Simulation summary

| compound | space group | theory | net moment m per formula unit [μB] |
|---|---|---|---|
| BeP2N4 | I-4 | r²SCAN | 0.00 |